Q: What does r2SCAN give for AsBi (Pnma)?
A: The shear modulus is 21 GPa and the tensile modulus is 51 GPa.

Task: estimate the r2SCAN+rVV10 result for Cs2TcCl2F4 (C2/m).
Answer: mean atomic spin moment of technetium including its induced spin density 3 μ_B

Task: estimate the r2SCAN+rVV10 with HSE06 band edges result for a Nb-on-Ti substitution (Nb(Ti)) in Ba2S4Ti (P21/m) (remark: further charges may be stable).
Answer: zero-phonon line energy E_ZPL for capture of a hole by the defect with charge 0 2.46 eV, Franck–Condon shift for hole capture at charge 0 0.53 eV, ⟨ħω⟩ (h⁺ capture, initial q = 0) 33 meV and emission peak energy for radiative hole capture in charge state 0 1.94 eV

Q: What does HSE06 with spin–orbit coupling give for electrons in the conduction band of Ag2BaF2Se2Sr (P4mm)?
A: The maximum PF/τ at 300 K is 2.3 ×10¹⁰ W/(m K² s), the maximum PF/τ at 600 K is 6.0 ×10¹⁰ W/(m K² s) and the maximum PF/τ at 900 K is 10 ×10¹⁰ W/(m K² s).